Calculated properties

* Cd2KRbAs2 (No. 164), (11-20) face, 6.8-Å-thick slab: DFT (r2SCAN) computed direct band gap 0.626 eV